First-principles data

Crystal & Space group & Theory & Remark & Result \\
\hline
Cs2CuAuSe6 & C2 & r2SCAN & - & magnetic moment 0.00 μB/formula unit \\
LiCrS₂ & P-3m1 & PBEsol & not the ground state & total spin moment 3.0 μB/formula unit \\
BaMnAl₆ & P4/mmm & LDA & another spin order may be lower & total spin moment 2.41 μB/formula unit \\
VPbO₂ & R-3m & LDA+U & another spin order may be lower & net magnetic moment 1.97 μB per formula unit \\
Mn₃Ti₂TcO₉ & P3c1 & r²SCAN+U & - & net moment per formula unit 0.00 μB \\
CoPdNi & C2/m & HISS & - & net magnetic moment 3.32 μB per formula unit \\
Hf₂TaC & P2₁/m & r2SCAN & - & magnetic moment 0.00 μB/formula unit \\
TlRuCrO₆ & P312 & TM & other calculations of this phase find no net moment & total magnetic moment per formula unit 4.18 μB \\
Li₃PS₄ & P-43m & r²SCAN+rVV10 & - & total spin moment 0.00 μB/formula unit \\
NaScTiO₄ & Pmc2₁ & r2SCAN & - & total magnetic moment 0.00 μB per formula unit \\
ZrVN₂ & Pmma & LDA & - & total spin moment per formula unit 0.00 μB \\
CuFeNi6 & Cmmm & PBE & another spin order may be lower & net magnetic moment 6.11 μB per formula unit \\
Ta₂Co₁₂P₇ & P-6 & PBEsol & - & total spin moment 2.54 μB per formula unit \\
La₃Re₂O₁₀ & C2/m & r2SCAN & - & net magnetic moment 0.00 μB per formula unit \\
Ba2IrO4 & I4/mmm & r2SCAN & the magnetic order is undecided & total spin moment 0.86 μB per formula unit \\
TiSnO₄ & P-42₁m & HSE06 & - & total magnetic moment per formula unit 0.00 μB \\